DFT results

compound, space group, functional, ion-clamped dielectric constant from the r2SCAN meta-GGA
Na8InGa17(N3)8N18, Pm, "r²SCAN, on the structure from r²SCAN", 3.89